Simulation summary

PET-OMAD-S (machine-learned potential) gives TaTiCN (space group #123) a volume of the unit cell of 40.73 Å³ and a number of atoms in the cell of 4.
EAM (force field) predicts that Ta₆W (space group #139) has a volume of the unit cell (14 atoms) of 246.8 Å³.
DFT (PBEsol) gives Fe₄Ni₃Co (space group #160) a volume of the unit cell (hexagonal axes) of 258.5 Å³ and a number of formula units Z of 3.
DFT (PBE) gives Al₂Fe₁₅Lu₂ (space group #166) a volume of the unit cell (hexagonal axes, 57 atoms) of 745.0 Å³.
HSE06 hybrid DFT gives 9R-barium germanate a volume of the unit cell (hexagonal axes) of 585.0 Å³ and a number of formula units Z of 9.
vdW-DF3-opt1 gives SnGe₄Si₇ (space group #156) a volume of the unit cell of 265.4 Å³ and a number of formula units Z of 1.
optB88-vdW predicts that TiMo₃S₅Se₃ (space group #156) has a volume of the unit cell (Z = 1) of 238.1 Å³.
DFT (PBEsol) predicts that MnCdS₂ (space group #160) (remark: not the ground state) has a volume of the unit cell (hexagonal axes, 12 atoms) of 274.5 Å³.
MACE-MPA-0 (machine-learned potential) gives Cu₂CdO₃ (space group #59) a volume of the unit cell of 151.9 Å³ and a number of formula units Z of 2.
DFT (PBEsol) gives tetragonal lead titanate (space group #99) a volume of the unit cell of 63.42 Å³, a number of atoms in the cell of 5 and a volume per atom of 12.68 Å³.
r2SCAN meta-GGA gives Ru2Cu3Pt5Al4 (space group Amm2) a volume of the unit cell (28 atoms) of 394.1 Å³ and a volume per atom of 14.07 Å³.
r2SCAN meta-GGA gives vacancy-ordered double perovskite rubidium hexachlorostannate a volume of the unit cell of 1048 Å³, a number of atoms in the cell of 36 and a volume per atom of 29.10 Å³.
PET-OMAD-S (machine-learned potential) predicts that AlAgRuNb (space group #216) has a volume of the unit cell of 247.5 Å³ and a number of formula units Z of 4.
EAM (force field) predicts that CuAgCo₄ (space group #38) has a volume of the unit cell of 148.9 Å³ and a number of atoms in the cell of 12.
r2SCAN meta-GGA predicts that Ga₅Li₂ (space group #127) has a volume of the unit cell of 228.7 Å³ and a number of formula units Z of 2.
r2SCAN+rVV10 gives SnThGe (space group #63) a volume of the unit cell (12 atoms) of 306.0 Å³.
SOGGA11 predicts that Li3CrMo2O6 (space group C2/m) (remark: not the ground state; doubtful) has a volume of the unit cell of 204.5 Å³ and a number of atoms in the cell of 24.
DFT (PBEsol) predicts that Al₄Ni₃Pt (space group #65) has a volume of the unit cell of 198.2 Å³ and a number of atoms in the cell of 16.
r2SCAN meta-GGA gives SnSc₂SeS₃ (space group #8) a volume of the unit cell of 344.5 Å³, a number of formula units Z of 2 and a volume per atom of 24.61 Å³.
vdW-DF2 gives NbSbCl (space group #156) a volume of the unit cell (3 atoms) of 76.61 Å³.
DFT (PBEsol) predicts that NiCo₂Ir (space group #11) has a volume of the unit cell (Z = 2) of 91.64 Å³ and a volume per atom of 11.46 Å³.
r2SCAN meta-GGA predicts that Al₄LaSr (space group #51) has a volume of the unit cell of 294.8 Å³, a number of formula units Z of 2 and a volume per atom of 24.57 Å³.
r2SCAN+U predicts that CeNbO4 (space group I41/a) has a volume of the unit cell (24 atoms) of 332.4 Å³.
r2SCAN meta-GGA gives LiCrF4 (space group Cmmm) a volume of the unit cell (Z = 2) of 126.7 Å³.